Simulation summary

At the DFT (r2SCAN) level, Cu3AsSe3S in Cm shows a u_rms(Cu) along a at 298 K of 0.128 Å, an RMS atomic displacement (Cu, b axis, 298 K) of 0.125 Å, a √⟨u_c²⟩ of Cu at 298 K of 0.128 Å, a u_rms(As) along a at 298 K of 0.096 Å, an RMS atomic displacement (As, b axis, 298 K) of 0.092 Å and a √⟨u_c²⟩ of As at 298 K of 0.094 Å.